First-principles data

| Formula | Space group | System | Method | Result |
|---|---|---|---|---|
| InAlS3 | P63mc | - | HSE06 | calculated band gap 2.67 eV |
| RbTiCl3 | C2/m | - | r2SCAN+U+rVV10 | volume 26.2 Å³ per atom |
| LuBi | - | film with its surfaces parallel to the (001) planes, about 12 Å thick, with Sb for the outermost Bi | PBE+D3(BJ) | work function 3.99 eV |
| CaCo2Ge2 | I4/mmm | - | PET-OMAD-S (machine-learned potential) | shear modulus (Hill average) 62.90 GPa; Young's modulus (Hill average) 157.3 GPa; elastic constant C11 185.8 GPa; elastic constant C12 71.01 GPa; elastic constant C13 69.94 GPa; elastic constant C33 156.6 GPa |